DFT results

We ran r²SCAN on LiCuMg3S4 [R3m, no. 160] and found that its conventional cell volume (hexagonal axes) is 444.7 Å³ and its number of formula units Z is 3.

We ran r²SCAN on MnBe4P [F-43m, no. 216] and found that its conventional cell volume (24 atoms) is 200.2 Å³ and its volume per atom is 8.340 Å³.

When chalcopyrite ZnSiP2 [I-42d] is calculated with AM05, the conventional cell volume is 300.4 Å³, the number of atoms in the cell is 16 and the volume per atom is 18.77 Å³.

When SrRuPt [Imma, no. 74] is calculated with SevenNet-0 (machine-learned potential), the conventional cell volume is 239.0 Å³ and the number of formula units Z is 4.

We ran PET-MAD-S 1.6 (machine-learned potential) on RbHgBiF6 [P312, no. 149] and found that its conventional cell volume (Z = 1) is 191.7 Å³.

We ran GGA-PBE on SnSi3 [R3, no. 146] and found that its conventional cell volume (hexagonal axes) is 856.4 Å³ and its number of formula units Z is 9.

When indium(II) sulfide [Pm-3m, no. 221] is calculated with r²SCAN, the conventional cell volume (2 atoms) is 41.12 Å³.

We ran MACE-MPA-0 (machine-learned potential) on SnIn [Fd-3m, no. 227] and found that its conventional cell volume (32 atoms) is 875.9 Å³.